Simulation summary

SrMn2Sb2 (P-3m1) was studied in r2SCAN+rVV10 shifted to the HSE06 gap, where its theoretical E_onset − Eg equals 1.15 eV, its E_onset (direct absorption, α = 10/μm) equals 2.27 eV, its α_direct at λ = 589 nm equals 5.0 per μm and its ideal solar cell efficiency for a 0.5 μm thick absorber with direct absorption only equals 7.1 %.
LiTlZnBr₄ (#11) was studied in DFT-HSE06, where its theoretical band gap equals 4.67 eV.